First-principles data

crystal & symmetry & case & functional & result \\
\hline
perovskite HfCaO$_{3}$ & - & conduction-band electrons & HSE06 + SOC & highest power factor over relaxation time (300 K) 8.8 ×10¹⁰ W/(m K² s); highest power factor over relaxation time (600 K) 32 ×10¹⁰ W/(m K² s); highest power factor over relaxation time (900 K) 56 ×10¹⁰ W/(m K² s) \\
Cd3BeS3Te & R3m & - & DFT (r2SCAN) & formation energy -0.75 eV/atom \\
Al0.625Ga0.375As0.625Sb0.375/In0.5Al0.5As on InP(001) & - & - & HSE06 + SOC & electron barrier from the first layer into the second -0.444 eV; hole barrier from the first layer into the second 0.334 eV; theoretical first layer's gap 1.539 eV; theoretical second layer's gap 1.429 eV \\
MgO(100)/MgBe$_{2}$N$_{2}$(0001) junction, lattice match 2 & - & - & r²SCAN+rVV10 with HSE06 band edges & valence offset (film less substrate) -2.49 eV; conduction offset (film less substrate) -1.22 eV \\